First-principles data

F6HgRb2Zn (Fm-3m) / PBEsol / volume of the conventional unit cell (40 atoms) 643.4 Å³ / volume per atom 16.08 Å³
cubic As2Ni / PBE / unit cell volume (Z = 4) 194.5 Å³
ordered SnS0.25Se1.75 (Cm) / rVV10 / volume of the conventional unit cell (24 atoms) 639.2 Å³
Se4Sn3Sr (Cmmm) / HSE06 / unit cell volume 456.4 Å³ / number of atoms in the cell 16
chalcopyrite As2MgSi / r2SCAN+rVV10 / unit cell volume 371.0 Å³ / number of atoms in the cell 16 / volume per atom 23.19 Å³
Cs3Na2PuCl9 (P-3m1) / r2SCAN+rVV10 / cell volume V 461.8 Å³ / number of atoms in the cell 15
AlIrMgTi (F-43m) / PET-OMAD-S (machine-learned potential) / volume of the conventional unit cell 239.4 Å³ / number of atoms in the cell 16
Ge4Pb3SiSn8 (P3m1) / r2SCAN / conventional cell volume 513.0 Å³ / number of formula units Z 1 / volume per atom 32.06 Å³